{"formula": "tetragonal LiSiBS4", "sg": "I-4", "xc": "r2SCAN meta-GGA", "TDDFT reflectance at 58.4 nm [%]": 14.1, "TDDFT reflectance at 30.4 nm [%]": 0.28, "absorption length at 58.4 nm (TDDFT) [nm]": 15.7, "absorption length at 30.4 nm (TDDFT) [nm]": 236.1, "ratio of the absorption depth at 30.4 nm to that at 58.4 nm": 15.0}